Calculated properties

- tetragonal Sr2Ni4InAs3 (space group P-4m2, no. 115): DFT-r2SCAN elastic stiffness constant C11 151 GPa, elastic stiffness constant C12 57.9 GPa, elastic stiffness constant C13 77.2 GPa, elastic stiffness constant C33 142 GPa, elastic stiffness constant C66 41.7 GPa
- AgCd2GaS4(100) (Pmn21) on a SnO2(110) (P42/mnm) substrate: r²SCAN+rVV10 work of separation 1.08 J/m2, shortest nearest-neighbour distance across the interface 1.92 Å, interface dipole Δ -0.449 eV
- tetragonal Mn7As3 (space group P4/nmm, no. 129): r²SCAN+rVV10 largest atomic magnetic moment 3.96 Bohr magnetons, net magnetization 0.24 T, magnitude of the spin polarisation of the Fermi-level density of states 57 %, energy of the lowest non-ferromagnetic order relative to the ferromagnetic state -138 meV per magnetic atom
- orthorhombic CaScNi2Si4 (space group Amm2, no. 38): DFT-r2SCAN bulk modulus K 118 GPa
- orthorhombic Tb3OsO7 (space group Cmcm, no. 63): r²SCAN shifted to the HSE06 gap (remark: 4f levels left out) calculated excess of the optical onset over the energy gap 0.14 eV, lowest photon energy with direct absorption coefficient α_dir ≥ 10 μm⁻¹ 2.95 eV, direct contribution to the absorption coefficient at 589 nm 0.00 per μm, limiting efficiency of a 0.5-micrometre-thick solar cell based on the direct absorption spectrum 8.5 %
- monoclinic Sr2LuNbO6 (space group P21/c, no. 14), at 300 K: DFT-r2SCAN lattice contribution to the thermal conductivity along a within one grain of size 100 nm 2.3 W/m·K, intragranular κ_lat along the b axis (grain size 100 nm) 2.3 W/m·K, phonon thermal conductivity in the c direction inside one 100 nm grain 2.3 W/m·K
- orthorhombic HfTi4N6 (space group Cmcm, no. 63): DFT-r2SCAN electronic DOS at the Fermi energy 0.33 per eV per atom
- tetragonal La2TaIr3Si4 (space group P-4m2, no. 115): DFT-r2SCAN ε2^inter(3 eV) 13, ε2^inter(5 eV) 9.7
- orthorhombic Hf3VCN3 (space group Amm2, no. 38), neutral N vacancy (next to 4 Hf and 2 V), 32-atom cell: r²SCAN+rVV10 mean density of states in a window of roughly ±0.4 eV centred on EF 0.267 states/eV per atom, spin polarisation of the electronic states near the Fermi level 10.40 %, net spin magnetization integrated over the cell 6.176 Bohr magnetons, largest on-site spin moment 1.544 Bohr magnetons
- hexagonal La3CoIn3Si2 (space group P-62m, no. 189): DFT-r2SCAN elastic stiffness constant C11 115 GPa, elastic stiffness constant C12 40.7 GPa, elastic stiffness constant C13 49.5 GPa, elastic stiffness constant C33 132 GPa, elastic stiffness constant C44 64.1 GPa
- rhombohedral BiAlO3, +1.6% biaxial strain in the (11-20) plane: TM ΔE vs. the undeformed cell 4.591 meV per atom, average in-plane stress (tensile positive) 4.434 GPa
- Ca4SbNTe (space group Cmcm): r²SCAN+rVV10 (remark: without LO-TO splitting) top zone-centre optical mode 467 cm^-1
- NiAl(110) bonded to KCl(110): r²SCAN+rVV10 (remark: this method failed a lab check: a work of adhesion's change between two substrates) work of separation 0.34 J/m2, work of adhesion (capped at twice the metal surface energy) 0.34 J/m2, angle of contact 146 degrees
- rocksaline MgMoN2, +3% biaxial strain in the (10-10) plane: DFT-PBEsol minimum optical phonon frequency ω_min at the Γ point (imaginary modes negative) 103.7 cm^-1, one-third of the trace of the high-frequency dielectric tensor 11.68, directionally averaged long-wavelength refractive index 3.417
- tetragonal YZrRu2 (space group P4/mmm, no. 123): DFT-r2SCAN average QTAIM charge of Y 1.52 e, average QTAIM charge of Zr 1.50 e, average QTAIM charge of Ru -1.51 e
- CdAlSbSe (space group R3m): DFT-HSE06 calculated band gap 1.23 eV